Simulation summary

Q: What does HSE06 give for Zr vacancy in orthorhombic-I ZrO2 [Pbca] (remark: further charges may be stable)?
A: The transition level above valence band (0/-1) is 1.61 eV, the transition level below conduction band (0/-1) is 3.77 eV, the transition level above valence band (-1/-4) is 1.98 eV and the transition level below conduction band (-1/-4) is 3.39 eV.